formula & space group & system & functional & remark & result & expt. \\
\hline
manganese ditelluride (MnTe₂) & P6₃/mmc, hexagonal & - & vdW-DF2 & not the ground state & formation energy -0.10 eV per atom & MnTe2 (cubic, Pa-3): formation enthalpy -123.4 kJ/mol (298 K) \\
C₁₆H₁₀HgN₄S₄ & C2, monoclinic & (001) plane strained biaxially by -1.6% & r²SCAN+D3(BJ) & - & computed energy band gap 2.64 eV & - \\
SrGa & Cmcm, orthorhombic & - & r2SCAN meta-GGA & - & average volume of strontium atoms by Bader partitioning 23.6 Å³; average volume of gallium atoms by Bader partitioning 38.9 Å³ & - \\
Sr2YAlS5 & Cmc21 & at 600 K & r2SCAN meta-GGA & - & frequency at 50% cumulative lattice thermal conductivity 50 cm⁻¹; frequency at 90% cumulative lattice thermal conductivity 174 cm⁻¹ & - \\